First-principles data

| formula | space group | case | functional | remark | result | observed |
|---|---|---|---|---|---|---|
| cubic Cr₂Co | No. 227 | ε_biax = -0.5% in the (111) plane | r²SCAN | doubtful: the average over energy may be far from the value at the Fermi level itself, and can even change the other way | average DOS within approximately ±0.2 eV of the Fermi level 0.925 states/eV per atom | - |
| rhombohedral CoNi₃ | No. 166 | ε_biax = +2.4% in the (0001) plane | PBEsol+SOC | - | average DOS within approximately ±0.2 eV of the Fermi level 1.354 states/eV per atom; largest local magnetic moment (spin contribution) 1.711 μB; max. abs. orbital moment on a single atom 0.081 μB | unstrained CoNi3 (Fm-3m): ordered moment 1.9 μB (for Co, neutron diffraction) |
| cubic LiBa₂TiO₆ | No. 225 | at the lattice parameters of LiBa₂RuO₆ | r²SCAN+SOC | - | average DOS within approximately ±0.2 eV of the Fermi level 0.652 states/eV per atom; largest local magnetic moment (spin contribution) 0.467 μB; max. abs. orbital moment on a single atom 0.008 μB | - |
| orthorhombic Y₂InGe | No. 38 | - | GGA-PBEsol | - | average DOS within approximately ±0.2 eV of the Fermi level 0.686 states/eV per atom; average Fermi velocity 3.493 10⁵ m/s; shear modulus (VRH average) 46.65 GPa; E_Hill 115.8 GPa; Drude plasma energy ħω_p averaged over directions 3.290 eV; direction-averaged ρλ 17.97 10⁻¹⁶ Ω m² | - |
| rhombohedral Sn₂Te₃ | No. 166 | freestanding sheet, number of layers: 1 | LDA | doubtful | average DOS within approximately ±0.2 eV of the Fermi level 0.543 states/eV per atom | - |
| rhombohedral La₂SnN | No. 166 | at the lattice parameters of Y₂SnN | rev-vdW-DF2 | - | average DOS within approximately ±0.2 eV of the Fermi level 0.555 states/eV per atom; average Fermi velocity 4.200 10⁵ m/s | - |
| tetragonal Ba₂AuAg₃Ge₄ | No. 115 | under 3 GPa | rev-vdW-DF2 | - | average DOS within approximately ±0.2 eV of the Fermi level 0.487 states/eV per atom | - |
| monoclinic Mo₂TaNbAs₆ | No. 8 | - | HSE | - | average DOS within approximately ±0.2 eV of the Fermi level 0.330 states/eV per atom | - |